We ran r2SCANh on Si15BC16 (space group Cm) and found that its volume of the conventional unit cell is 1304 Å³ and its number of atoms in the cell is 128.
We ran r²SCAN on Y3Si5ON9 (space group Pbcm) and found that its unit cell volume is 856.8 Å³, its number of atoms in the cell is 72 and its volume per atom is 11.90 Å³.
When ordered NbS0.5Se1.5 (space group P3m1) is calculated with HSE06+D3(BJ), the conventional cell volume (6 atoms) is 115.7 Å³.
We ran r2SCANh on CaSi2B2O8 (space group Pnma) and found that its volume of the conventional unit cell (Z = 4) is 542.4 Å³.
We ran EAM (force field) on Pt3Pd5 (space group R-3m) and found that its unit cell volume (hexagonal axes, 24 atoms) is 351.9 Å³ and its volume per atom is 14.66 Å³.
When Cs2CaCd2S4 (space group C2/m) is calculated with r²SCAN, the volume of the conventional unit cell is 527.3 Å³, the number of atoms in the cell is 18 and the volume per atom is 29.29 Å³.
When CsLuHgTe3 (space group Cmcm) is calculated with HSEsol, the volume of the conventional unit cell (Z = 4) is 856.8 Å³.
We ran GGA-PBEsol on GePbCSn (space group P3m1) and found that its cell volume V (12 atoms) is 275.4 Å³ and its volume per atom is 22.95 Å³.
We ran vdW-DF-cx on Mg2HgSn2S5 (space group I4/mmm) and found that its unit cell volume (Z = 2) is 427.7 Å³.
When NdPdSb2 (space group P4/nmm) is calculated with r²SCAN, the unit cell volume (Z = 2) is 199.3 Å³.
We ran r²SCAN on MgZn2Se2Te (space group Cm) and found that its volume of the unit cell is 311.7 Å³ and its number of atoms in the cell is 12.
When Y5C2Te3 (space group P63/mmc) is calculated with r2SCAN+rVV10, the cell volume (Z = 2) is 470.6 Å³ and the volume per atom is 23.53 Å³.
When NbWB2 (space group Amm2) is calculated with LDA, the cell volume (8 atoms) is 84.09 Å³.
We ran GGA-PBEsol on ordered Nb0.4Ta0.6 (space group C2/m) and found that its unit-cell volume (10 atoms) is 176.1 Å³ and its volume per atom is 17.61 Å³.
When AlIn2N3 (space group Imm2) is calculated with LDA, the cell volume V is 160.4 Å³ and the number of formula units Z is 2.
We ran HSEsol on wurtzite BeSe (space group P63mc) and found that its conventional cell volume is 67.08 Å³ and its number of formula units Z is 2.